First-principles data

rev-vdW-DF2 gives Pd4Te3SeI8 (Cm) a unit cell volume (32 atoms) of 965.3 Å³. rev-vdW-DF2 gives SiS2 (Pa-3) a cell volume (12 atoms) of 189.4 Å³. vdW-DF-cx predicts that Bi2Mo3O12 (P21/c) has a cell volume V of 942.5 Å³ and a number of atoms in the cell of 68. HISS gives AgAuSr (P-1) a volume of the conventional unit cell of 154.3 Å³ and a number of formula units Z of 2. PET-MAD-S 1.6 (machine-learned potential) gives Pd4La2Mg3Li (C222) a unit cell volume (20 atoms) of 418.7 Å³. Stillinger-Weber (force field) gives Zn2Cd2SSeTe2 (Amm2) a unit cell volume of 435.0 Å³ and a number of atoms in the cell of 16. PET-OMat-S (machine-learned potential) gives Ni2Pd (C2/m) a unit cell volume (12 atoms) of 149.0 Å³ and a volume per atom of 12.41 Å³. GGA-PBEsol gives Co3ZrB2 (P6/mmm) a cell volume V (Z = 1) of 60.18 Å³ and a volume per atom of 10.03 Å³. r²SCAN gives Fe5CuN4 (P-4m2) a unit cell volume of 111.0 Å³, a number of formula units Z of 1 and a volume per atom of 11.10 Å³. r²SCAN+rVV10 predicts that Sc2Sr2S5 (Cmcm) has a unit cell volume of 828.0 Å³ and a number of atoms in the cell of 36. MACE-MPA-0 (machine-learned potential) predicts that AlGaBaSe4 (P4/nbm) has a unit cell volume (Z = 2) of 421.3 Å³. GGA-PBEsol predicts that Ni2WTa3 (Fmm2) has a conventional cell volume of 356.5 Å³ and a number of atoms in the cell of 24. optB86b-vdW predicts that NaSbO3 (C2/m) has a conventional cell volume of 277.4 Å³, a number of formula units Z of 4 and a volume per atom of 13.87 Å³. rev-vdW-DF2 predicts that AlNiMnW (F-43m) has a unit cell volume (Z = 4) of 203.1 Å³. GGA-PBEsol predicts that AlNiCeSi3 (Cmcm) has a unit cell volume of 380.5 Å³, a number of atoms in the cell of 24 and a volume per atom of 15.86 Å³. HISS predicts that PtAu2Zn (Cmm2) has a unit cell volume (Z = 2) of 127.1 Å³.